Computed values

Within HSE06+D3, arsenic trisulfide (P-1) (+1.5% strain applied along the [010] axis) is found to have a longest distance from S to its first shell of neighbours of 2.264 Å and a mean transverse strain of -0.350 %.